Simulation summary

trigonal CoCr$_2$Mn (space group P3m1) | DFT-PBEsol | volume of the unit cell (4 atoms): 42.76 Å³
tetragonal ScErOS$_2$ (space group P4/nmm) | DFT (r2SCAN) | volume of the unit cell: 183.8 Å³ | number of formula units Z: 2
trigonal Zn$_2$Sn$_2$S$_3$Se (space group P3m1) | DFT-PBEsol | volume of the unit cell: 207.0 Å³ | number of formula units Z: 1
tetragonal ZnSc$_2$La (space group P4mm) | HSE03+SOC | volume of the unit cell: 103.2 Å³ | number of atoms in the cell: 4
trigonal Nb$_2$C (space group P$\bar{3}$m1) | DFT-PBE | volume of the unit cell (3 atoms): 42.93 Å³
monoclinic AlKS$_2$ (space group C2) | WC | volume of the unit cell: 478.9 Å³ | number of atoms in the cell: 16
Li4NiRuO6 (space group C2) | r²SCAN+U | volume of the unit cell (24 atoms): 207.6 Å³ | volume per atom: 8.650 Å³
ScAgCuGa (space group F-43m) | DFT (r2SCAN) | volume of the unit cell: 256.9 Å³ | number of atoms in the cell: 16 | volume per atom: 16.06 Å³
WCoSi (space group F-43m) | DFT-PBEsol | volume of the unit cell: 166.7 Å³ | number of atoms in the cell: 12
NaZnGe (space group P4/nmm) | DFT (r2SCAN) | volume of the unit cell (6 atoms): 120.7 Å³
trigonal BiInAgNi$_3$ (space group P3m1) | DFT-PBEsol | volume of the unit cell (6 atoms): 91.62 Å³ | volume per atom: 15.27 Å³
hexagonal CuCo$_3$ (space group P$\bar{6}$m2) | DFT-PBEsol | volume of the unit cell: 42.73 Å³ | number of formula units Z: 1
rock-salt BaTe (space group Fm-3m) | DFT (LDA) | volume of the unit cell: 328.6 Å³ | number of atoms in the cell: 8
cubic Cr$_3$Si (space group Fm$\bar{3}$m) | DFT-PBEsol | volume of the unit cell: 179.6 Å³ | number of atoms in the cell: 16
Cu2CdSnTe4 (space group I-42m) | DFT (r2SCAN) | volume of the unit cell: 484.1 Å³ | number of formula units Z: 2 | volume per atom: 30.26 Å³
BaMgSi (space group P4/nmm) | optB86b-vdW | volume of the unit cell (Z = 2): 165.8 Å³
tetragonal RuCoGeSi (space group P4mm) | MACE-MPA-0 (machine-learned potential) | volume of the unit cell: 52.67 Å³ | number of atoms in the cell: 4
orthorhombic Tl$_2$Co (space group Fddd) | MACE-MPA-0 (machine-learned potential) | volume of the unit cell (48 atoms): 991.4 Å³ | volume per atom: 20.65 Å³
trigonal Cu$_3$Sb$_2$ (space group P3) | r²SCAN+rVV10 | volume of the unit cell (Z = 16): 1518 Å³
monoclinic SnLiBr$_3$ (space group P2$_1$/m) | CHGNet 0.3.0 (machine-learned potential) | volume of the unit cell (10 atoms): 330.2 Å³
Ni3In2Ge (space group P6/mmm) | OFR2 | volume of the unit cell (6 atoms): 95.02 Å³
monoclinic Si$_6$CSn$_3$Ge$_2$ (space group C2) | HISS+SOC | volume of the unit cell (24 atoms): 508.9 Å³
orthorhombic HfLiRbTe$_3$ (space group Cmcm) | DFT (r2SCAN) | volume of the unit cell: 761.8 Å³ | number of formula units Z: 4 | volume per atom: 31.74 Å³
monoclinic Pt$_2$TaS$_4$Te$_2$ (space group C2/m) | DFT (r2SCAN) | volume of the unit cell (Z = 2): 428.5 Å³
rhombohedral AlS (space group R3m) | HSE06+D3 | volume of the unit cell (hexagonal axes): 250.3 Å³ | number of atoms in the cell: 12 | volume per atom: 20.86 Å³
trigonal RuBiSrO$_6$ (space group P$\bar{3}$1m) | DFT (r2SCAN) | volume of the unit cell (18 atoms): 268.6 Å³
tetragonal Zn$_2$Pb$_2$MgSe$_5$ (space group I$\bar{4}$m2) | hybrid DFT (HSE06) | volume of the unit cell: 591.0 Å³ | number of formula units Z: 2 | volume per atom: 29.55 Å³
wulfenite (MoPbO$_4$) | DFT (r2SCAN) | volume of the unit cell: 359.0 Å³ | number of formula units Z: 4
trigonal Li$_2$CaBaP$_2$ (space group P$\bar{3}$m1) | DFT (r2SCAN) | volume of the unit cell: 132.5 Å³ | number of atoms in the cell: 6
ZrSeTe (space group P-6m2) | rev-vdW-DF2 | volume of the unit cell: 166.1 Å³ | number of atoms in the cell: 6
SiGe7 (space group P-43m) | AM05 | volume of the unit cell: 184.0 Å³ | number of atoms in the cell: 8
orthorhombic Na$_2$O (space group Pnma) | DFT (r2SCAN) | volume of the unit cell (Z = 4): 154.7 Å³ | volume per atom: 12.89 Å³